Ga2CaP2 (P6_3/mmc), free holes by HSE06 with spin–orbit coupling -> maximum power factor per unit relaxation time (PF/τ) at 300 K 2.5 ×10¹⁰ W/(m K² s), maximum power factor per unit relaxation time (PF/τ) at 600 K 6.7 ×10¹⁰ W/(m K² s), maximum power factor per unit relaxation time (PF/τ) at 900 K 11 ×10¹⁰ W/(m K² s)
SnZnAg2Te4 (I-4), conduction electrons by HSE06 with spin–orbit coupling -> maximum power factor per unit relaxation time (PF/τ) at 300 K 4.3 ×10¹⁰ W/(m K² s), maximum power factor per unit relaxation time (PF/τ) at 600 K 12 ×10¹⁰ W/(m K² s), maximum power factor per unit relaxation time (PF/τ) at 900 K 21 ×10¹⁰ W/(m K² s)
chalcopyrite InLiTe2 (I-42d), free holes by HSE06 with spin–orbit coupling -> maximum power factor per unit relaxation time (PF/τ) at 300 K 6.5 ×10¹⁰ W/(m K² s), maximum power factor per unit relaxation time (PF/τ) at 600 K 19 ×10¹⁰ W/(m K² s), maximum power factor per unit relaxation time (PF/τ) at 900 K 35 ×10¹⁰ W/(m K² s)
β-Ca3N2, conduction electrons by HSE06 with spin–orbit coupling -> maximum power factor per unit relaxation time (PF/τ) at 300 K 2.2 ×10¹⁰ W/(m K² s), maximum power factor per unit relaxation time (PF/τ) at 600 K 6.1 ×10¹⁰ W/(m K² s), maximum power factor per unit relaxation time (PF/τ) at 900 K 11 ×10¹⁰ W/(m K² s)
InSeS (P2_1/c), free holes by HSE06 with spin–orbit coupling -> maximum power factor per unit relaxation time (PF/τ) at 300 K 8.5 ×10¹⁰ W/(m K² s), maximum power factor per unit relaxation time (PF/τ) at 600 K 22 ×10¹⁰ W/(m K² s), maximum power factor per unit relaxation time (PF/τ) at 900 K 34 ×10¹⁰ W/(m K² s)
CaBaAs2O7 (P-1), free holes by HSE06 with spin–orbit coupling (remark: The holes are so heavy that they may hop rather than move in bands, which the calculation assumes) -> maximum power factor per unit relaxation time (PF/τ) at 300 K 7.2 ×10¹⁰ W/(m K² s), maximum power factor per unit relaxation time (PF/τ) at 600 K 7.9 ×10¹⁰ W/(m K² s), maximum power factor per unit relaxation time (PF/τ) at 900 K 7.9 ×10¹⁰ W/(m K² s)
TbAs (Fm-3m), electrons by r2SCAN with spin–orbit coupling (remark: The undoped crystal's own electrons and holes change the coefficient by 10 μV/K or more up to 10²⁰ per cm³ at 300 K, up to 10²¹ at 600 K and up to 10²¹ at 900 K, and the second set's often at heavier doping and lower temperature too. Those values hang on the overlap, and on giving electrons and holes the same relaxation time. r2SCAN can close a real gap. In the DFT code and without spin-orbit coupling, HSE06 gives these bands no gap) -> maximum power factor per unit relaxation time (PF/τ) at 300 K 1.9 ×10¹⁰ W/(m K² s), maximum power factor per unit relaxation time (PF/τ) at 600 K 7.4 ×10¹⁰ W/(m K² s), maximum power factor per unit relaxation time (PF/τ) at 900 K 16 ×10¹⁰ W/(m K² s)
In6Se7 (P2_1/m), conduction electrons by HSE06 with spin–orbit coupling -> maximum power factor per unit relaxation time (PF/τ) at 300 K 5.3 ×10¹⁰ W/(m K² s), maximum power factor per unit relaxation time (PF/τ) at 600 K 17 ×10¹⁰ W/(m K² s), maximum power factor per unit relaxation time (PF/τ) at 900 K 29 ×10¹⁰ W/(m K² s)
InSrAsO (P6_3mc), free holes by HSE06 with spin–orbit coupling -> maximum S²σ/τ at 300 K for abs(S) ≥ 100 μV/K 4.4 ×10¹⁰ W/(m K² s), maximum S²σ/τ at 600 K for abs(S) ≥ 100 μV/K 16 ×10¹⁰ W/(m K² s)
Ga2CuAsSe2 (I-4m2), conduction electrons by HSE06 with spin–orbit coupling -> maximum power factor per unit relaxation time (PF/τ) at 300 K 1.2 ×10¹⁰ W/(m K² s), maximum power factor per unit relaxation time (PF/τ) at 600 K 4.3 ×10¹⁰ W/(m K² s), maximum power factor per unit relaxation time (PF/τ) at 900 K 15 ×10¹⁰ W/(m K² s)
CdSnSbP (Cc), electrons by r2SCAN with spin–orbit coupling (remark: The undoped crystal's own electrons and holes change the coefficient by 10 μV/K or more up to 10¹⁸ per cm³ at 600 K and up to 10¹⁸ at 900 K, and the second set's often at heavier doping and lower temperature too. Those values hang on the gap, and on giving electrons and holes the same relaxation time. r2SCAN usually makes a gap too narrow. HSE06 gives these bands a gap of 0.56 eV) -> maximum power factor per unit relaxation time (PF/τ) at 300 K 1.2 ×10¹⁰ W/(m K² s), maximum power factor per unit relaxation time (PF/τ) at 600 K 9.3 ×10¹⁰ W/(m K² s), maximum power factor per unit relaxation time (PF/τ) at 900 K 29 ×10¹⁰ W/(m K² s)
InBa (Cmcm), conduction electrons by HSE06 with spin–orbit coupling -> maximum power factor per unit relaxation time (PF/τ) at 300 K 2.1 ×10¹⁰ W/(m K² s), maximum power factor per unit relaxation time (PF/τ) at 600 K 5.8 ×10¹⁰ W/(m K² s), maximum power factor per unit relaxation time (PF/τ) at 900 K 8.0 ×10¹⁰ W/(m K² s)